Calculated properties

With r2SCAN meta-GGA, we obtain for hexagonal SrPd2Ag3 (P6/mmm, hexagonal) a shear modulus of elasticity of 37.2 GPa, a tensile modulus of 98.1 GPa, a Poisson's ratio (μ) of 0.32, a calculated density of 8.56 g/cc, a B of 88.5 GPa and a universal anisotropy index A^U of 0.11. With r2SCAN meta-GGA, we obtain for cubic SrMg22Ga6 (Fm-3m, cubic) a 4d-projected local density of states at the Fermi level per eV per strontium atom of 0.87, a 4s-projected local density of states at the Fermi level per eV per gallium atom of 0.037 and a 4p-projected local density of states at the Fermi level per eV per gallium atom of 0.41.